wurtzite CdS in P63mc
functional: r²SCAN
unit-cell volume (Z = 2): 101.6 Å³
volume per atom: 25.40 Å³

TbGa₂ in P6/mmm
functional: r²SCAN
unit cell volume (3 atoms): 62.49 Å³

HfZrGe₂O₈ in Pm
functional: PBEsol
remark: doubtful
unit-cell volume: 214.6 Å³
number of formula units Z: 1

V₆Sn₂O in P-3m1
functional: PBEsol
volume of the unit cell (9 atoms): 123.3 Å³
volume per atom: 13.70 Å³